Calculated properties

DFT-r2SCAN predicts that Sc3Au4Zn2In2 (P-3m1) has a width of hyperbolic range of 0.00 eV and a mean interband ε2 from 800 to 2500 nm of 41. DFT-r2SCAN gives Be3AlTi4N7 (P3m1) a bulk modulus of 256 GPa. DFT-r2SCAN gives Hf3Pt2AuZn3 (P-62m) a plasma frequency of 3.68 eV, a rms Fermi velocity of 3.91 ×10⁵ m/s, a resistivity times mean free path of 17.3 ×10⁻¹⁶ Ω m², a lowest plasma frequency of 2.21 eV, a highest plasma frequency of 5.56 eV and a resistivity times mean free path along best axis of 8.62 ×10⁻¹⁶ Ω m². DFT-HSE06 gives Ba2Sc2Ge2O (I4/mmm) a theoretical band gap of 0.00 eV. r2SCAN+rVV10 predicts that C12H12Br2N2Zn (P-1) has a nearest neighbours (H–C) of 1.08 Å, a nearest neighbours (N–C) of 1.34 Å, a nearest neighbours (C–C) of 1.38 Å, a nearest neighbours (N–Zn) of 2.02 Å and a nearest neighbours (Zn–Br) of 2.36 Å. r2SCAN+rVV10 predicts that Cu(111) on top of KLaTe2(0001) (remark: this method failed a lab check: work of separation) has a work of separation of 0.32 J/m². r2SCAN+U+rVV10 predicts that Cs2NaCrBr6 (P-3m1) has a field gradient Vzz (Br) of 25.1 ×10²¹ V/m², a field gradient's asymmetry (Br) of 0.12, a quadrupole coupling size (Br) of 187 MHz and a highest NQR line (Br) of 93.9 MHz. DFT-r2SCAN gives CaLa4Al5 (P4/mmm) a width of hyperbolic range of 0.00 eV and a mean interband ε2 from 800 to 2500 nm of 31. DFT-r2SCAN gives austenite (Fe) a plasma frequency of 7.41 eV, a rms Fermi velocity of 5.81 ×10⁵ m/s, a resistivity times mean free path of 6.40 ×10⁻¹⁶ Ω m² and a spin polarisation of current of 42 %. As measured, Fe (Im-3m) has a plasma energy of 3.94 eV (from infrared Drude fit, optical). DFT-r2SCAN gives a (213)-oriented chalcopyrite ZnGeP2 surface a surface energy of 1.00 J/m². r2SCAN+U gives KBaPuO4 (I4mm) a theoretical least direct gap of 1.92 eV and a theoretical band gap with spin-orbit coupling of 1.77 eV. r2SCAN+rVV10 predicts that a film of Ba(110) on W2C(111) (ζ-Fe2N structure) has a work of separation of 2.18 J/m², a work of adhesion (at most twice the metal's surface energy) of 0.798 J/m², a contact angle of 0 degrees and a spacing of 1.94 Å. MACE-MPA-0 (machine-learned potential) gives a neutral Sb-on-Y antisite in K2YSbTe4 (P2/m) (32-atom cell, from the pure elements) a defect formation energy of 3.54 eV. DFT-r2SCAN gives NbIr (Pmma) a theoretical band gap of 0.00 eV. When NbIr (phase not stated) is measured, the band gap is 0 eV (a metal, no gap). r2SCAN+rVV10 gives LiBaLaSe3 (Cmcm) a nearest neighbours (Li–Se) of 2.53 Å, a nearest neighbours (La–Se) of 2.98 Å and a nearest neighbours (Ba–Se) of 3.28 Å. r2SCAN + spin-orbit coupling gives alpha-CrO(OH) (R3m) an orbital moments (spins along b, Cr) of -0.023 μB. MACE-MPA-0 (machine-learned potential) gives Au2Ni3Sn2 (R-3m) an elastic constant C44 of 20.50 GPa, a Poisson's ratio (Hill average) of 0.390, a longitudinal speed of sound in a polycrystal of 3.756 km/s, a transverse speed of sound in a polycrystal of 1.597 km/s and an elastic Debye temperature of 212.1 K. DFT-r2SCAN predicts that Mg4Rh (I4/m) has a reflectance (450 nm) of 67 %, a reflectance (550 nm) of 57 %, a reflectance (633 nm) of 56 % and a reflectance (650 nm) of 56 %. DFT-HSE06 predicts that NbCo9Al2 (P4/mmm) has a largest spin moment on one atom of 2.014 μB. DFT-r2SCAN predicts that a randomly mixed alloy of (GaxAl1−x)2O3 (x = 0.375) (C2/m) has a volume of 9.8 Å³ per atom. DFT-r2SCAN gives MnCo2AuN (P4/mmm) a net moment of 1.38 μB per atom. DFT-r2SCAN predicts that YHfCu4 (P4/mmm) has a unscreened plasma energy of free electrons of 3.72 eV, a least unscreened plasma energy over polarisations of 2.23 eV, a lowest plasmon of 12.33 eV, a sunlight absorbed by an opaque piece of 48 %, a daylight through a 10 nm film of 25 % and a width of hyperbolic range of 0.00 eV. DFT-r2SCAN gives Cs3AlGe2O7 (C2/c) a percent change of axes for 1 percent of volume (a) of 0.29, a percent change of axes for 1 percent of volume (b) of 0.50 and a percent change of axes for 1 percent of volume (c) of 0.29. DFT-r2SCAN gives In4GaAsSb4 (R3m) (at 6 GPa) a lattice constant a of 4.363 Å, a lattice constant c of 53.63 Å, a density of 6.146 g/cm³, a mean distance to the nearest neighbour of 2.639 Å, a shortest distance from As to its first shell of neighbours of 2.569 Å and a longest distance from As to its first shell of neighbours of 2.625 Å. DFT-HSE06 gives Yb2Mn2O7 (Fd-3m) a sizes of the largest moments within atomic spheres (Mn) of 2.70 μB and a sizes of the largest moments within atomic spheres (Yb) of 0.98 μB. r2SCAN with HSE06 band edges gives NbC in contact with InP(110) (remark: this method failed a lab check: a barrier's change between two contacts on one III–V crystal; this method failed a lab check: a barrier's change between two nitrides or other such compounds on Si or Ge) an electron barrier of 0.02 eV and a hole barrier of 1.32 eV. HSE06 + spin-orbit coupling predicts that In0.25Al0.75As0.5P0.5/GaAs, coherently strained to (001)-oriented GaAs has an electron barrier from the first layer into the second of -0.105 eV, a hole barrier from the first layer into the second of -0.629 eV, a theoretical first layer's gap of 2.04 eV and a theoretical second layer's gap of 1.30 eV. DFT-r2SCAN predicts that a (100)-oriented Fe5Co6Al surface (Immm) (outermost layer Fe5Co6Al, subsurface Fe5Co6Al) has a tensile surface stress averaged over directions of 2.3 N/m. DFT-r2SCAN gives Ba2Mg4ZnGa3 (P-4m2) a mean Bader basin volume (Ba) of 29.6 Å³, a mean Bader basin volume (Mg) of 9.8 Å³, a mean Bader basin volume (Zn) of 32.6 Å³ and a mean Bader basin volume (Ga) of 43.6 Å³. r2SCAN+rVV10 predicts that Ca4AsS2Br (I4/mmm) has an electron mass (in the ab plane) of 0.32 m_e and an electron mass (along c) of 0.76 m_e. DFT-HSE06 predicts that CuAlTe2(110) with an AlInAs2(112) [zincblende (110)] overlayer, coincidence cell 2 (remark: not checked against measurements) has a valence offset (film less substrate) of -0.26 eV and a conduction offset (film less substrate) of -0.95 eV. DFT-r2SCAN predicts that Mg2CoGa2 (I4/mmm) has a largest atomic moment of 1.06 μB, a magnetisation of 0.15 T, a size of the spin polarisation at Fermi level of 2 % and a lead of parallel spins over the best other order of 15 meV per magnetic atom.